Calculated properties

Compound  Symmetry  System  Theory  Lowest optical phonon frequency at Γ (imaginary shown as negative) [cm^-1]
orthorhombic BiAg3  Pmmn, #59  in the Ag3Sb lattice  r2SCAN meta-GGA  48.42
trigonal Cd3MgS3Se  P3m1, #156  -  r2SCAN meta-GGA  32.46
ilmenite-type NbLiO3  R-3, #148  (11-20) plane strained biaxially by +2%  HSE06 hybrid DFT  87.91
rhombohedral Al4CuPd2  R-3m, #166  -  SevenNet-0 (machine-learned potential)  61.56